BeSe(110) deposited on GdAlO$_3$(001), coincidence cell 2
functional: r2SCAN+rVV10
work of separation: 1.88 J/m²
shortest distance across: 1.57 Å
interface dipole: 1.76 eV

PmYU2P4 in P2/m
functional: r2SCAN meta-GGA
remark: 4f levels left out
calculated band gap: 0.00 eV

rock-salt strontium monosulfide, N substitutional on S ($\mathrm{N_{S}}$)
functional: r2SCAN+rVV10 with HSE06 band edges
emission width at 300 K (hole capture at charge -1): 0.47 eV

Au$_6$La$_2$Sr in P6/mmm
functional: r2SCAN meta-GGA
bulk modulus: 76 GPa

TaRuAl in Cmcm
functional: DFT (PBEsol)
remark: without LO-TO splitting
highest zone-center phonon: 480 cm⁻¹

In$_4$Se$_5$S in C2/m
functional: r2SCAN+rVV10
reflectance (450 nm): 36 %
reflectance (550 nm): 32 %
reflectance (633 nm): 30 %
reflectance (650 nm): 30 %

bixbyite In2O3 in Ia-3
functional: HSE06 hybrid DFT
calculated least direct gap: 2.59 eV
measured: band gap 2.9 eV (bixbyite, direct)

MoCaSrBaO$_6$ in F-43m, (210)-oriented surface
functional: r2SCAN meta-GGA
surface energy: 0.98 J/m²

sphalerite-type cadmium(II) telluride
functional: HSE06 hybrid DFT
calculated widest gap near the Fermi level: 1.574 eV
calculated gap between filled and empty levels: 1.574 eV
measured: band gap 1.5 eV (zinc blende)

VCuGaAl in Pmmm
functional: r2SCAN meta-GGA
unscreened plasma energy of free electrons: 4.15 eV
least unscreened plasma energy over polarisations: 4.07 eV
lowest plasmon: 17.58 eV
sunlight absorbed by an opaque piece: 52 %
daylight through a 10 nm film: 26 %
width of hyperbolic range: 0.00 eV

SnAu in Pnma, (001)-oriented surface, terminated by SnAu over SnAu
functional: r2SCAN meta-GGA
tensile surface stress averaged over directions: 0.9 N/m

CaYON in P4/mmm
functional: r2SCAN meta-GGA
electron Frohlich coupling: 1.19
electron polaron binding: 82 meV
electron polaron mass: 0.37 m_e
hole Frohlich coupling: 1.42
hole polaron binding: 98 meV
hole polaron mass: 0.58 m_e

Al$_3$GaN$_4$ in Pmn2$_1$
functional: r2SCAN meta-GGA
static dielectric constant: 8.6

TaLaCa$_2$O$_6$ in C2/m
functional: HSE06 hybrid DFT
lattice constant a: 9.956 Å
lattice constant b: 5.907 Å
lattice constant c: 5.784 Å
density: 5.773 g/cm³
mean distance to the nearest neighbour: 2.099 Å
β of the conventional cell: 123.0 °

SnCdAg$_2$Se$_3$S in Cm
functional: r2SCAN+rVV10
magnetic moment: 0.00 μB per atom

Pu$_2$BiNa$_3$Se$_6$ in C2/m
functional: r2SCAN+rVV10
electrons per atom (filled shells, Bi 6s): 2.0
band centre from the valence band top (filled shells, Bi 6s): -10.41 eV
electrons per atom (filled shells, Bi 6p): 2.2
electrons per atom (filled shells, Pu 6d): 2.0
electrons per atom (filled shells, Pu 5f): 5.3
band centre from the valence band top (filled shells, Pu 5f): -0.58 eV

NiMn$_3$Hf$_2$ in R-3m
functional: r2SCAN meta-GGA
states at the Fermi level: 0.66 per eV per atom

YLa$_2$Ag in P4/mmm
functional: PET-OMAD-S (machine-learned potential)
lowest optical phonon at the zone centre (negative if imaginary): -39.14 cm⁻¹

Ga$_2$Ni$_5$Sb in I4/mmm
functional: r2SCAN meta-GGA
states at the Fermi level: 0.46 per eV per atom

WDyB$_4$ in Pbam
functional: r2SCAN shifted to the HSE06 gap
remark: 4f levels left out
calculated onset above band gap: 0.19 eV
onset of direct absorption at 10 per μm: 0.95 eV
direct absorption at 589 nm: 55 per μm
efficiency of an ideal solar cell 0.5 μm thick by direct absorption: 8.4 %

Sn$_3$AgAu$_4$ in Pmm2, -1% uniaxial deformation along [001]
functional: DFT (PBEsol)
lowest optical phonon at the zone centre (negative if imaginary): 24.63 cm⁻¹

SnBe$_2$GeAs$_4$ in I-4
functional: r2SCAN meta-GGA
bulk modulus: 72 GPa

C15 Laves phase Pd$_2$Ba in Fd-3m, free carriers (electrons)
functional: HSE06+SOC
Seebeck coefficient at 900 K (doping 1e+18 per cm³): -43 μV/K
Seebeck coefficient at 900 K (doping 1e+19 per cm³): -43 μV/K
Seebeck coefficient at 900 K (doping 1e+20 per cm³): -47 μV/K
Seebeck coefficient at 900 K (doping 1e+21 per cm³): -64 μV/K

Ga$_4$Ti$_8$C$_3$N in P-3m1
functional: r2SCAN meta-GGA
mean interband ε2 from 800 to 2500 nm: 26

K4Li2TiGe4O13 in P4nc
functional: r2SCAN shifted to the HSE06 gap
onset of direct absorption at 1 per μm: 5.69 eV
calculated onset above band gap: 0.23 eV
onset of direct absorption at 10 per μm: 5.84 eV
direct absorption at 589 nm: 0.00 per μm
efficiency of an ideal solar cell 0.5 μm thick by direct absorption: 0.0 %

CaYCu4 in Imm2
functional: r2SCAN meta-GGA
shear modulus: 25.5 GPa
Young's modulus: 68.8 GPa
Poisson ratio: 0.35
density: 5.92 g/cm³
hydrostatic bulk modulus: 72.6 GPa
universal anisotropy index: 0.40

barium zinc oxide in P3$_1$21
functional: r2SCAN meta-GGA
electron density of states mass: 0.40 m_e
effective density of conduction states at 300 K: 6.3e+18 per cm³
distance to the next conduction band: 1.45 eV
hole mass: 4.0 m_e
hole density of states mass: 4.7 m_e
effective density of valence states at 300 K: 2.6e+20 per cm³

Mg$_3$SeS$_2$ in Immm, antisite Se on the S sublattice ($\mathrm{Se_{S}}$), growth conditions giving the lowest defect formation energy
functional: r2SCAN with HSE06 band edges
formation energy with Fermi level in mid gap: 0.04 eV

BiNa$_5$Te$_4$ in Immm
functional: r2SCAN+rVV10
energy above hull: 82 meV/atom
cohesive energy: 2.66 eV/atom
density: 4.11 g/cm³
formation energy with spin-orbit coupling: -0.810 eV/atom

Li4MnPdO6 in C2
functional: HSE06 hybrid DFT
calculated band gap: 3.41 eV

Al$_5$V$_2$Ge$_5$ in Cmcm, (010)-oriented surface, terminated by Al over Ge and 2 Al
functional: r2SCAN meta-GGA
outer atoms move out from slab middle (Al): -0.13 Å

a-Sb$_{0.48}$Se$_{0.52}$
functional: r2SCAN+rVV10
remark: a learned potential made the glass
mean Born charge (Sb): 2.50 e
mean Born charge (Se): -2.31 e